{"formula": "Nb2HfS9", "sg": "P21/m", "xc": "r²SCAN, from the optical spectrum", "Drude plasma energy ħω_p [eV]": 4.73}
{"formula": "GaRh3Ca2", "sg": "R-3m", "xc": "r²SCAN, from the optical spectrum", "Drude plasma energy ħω_p [eV]": 3.93}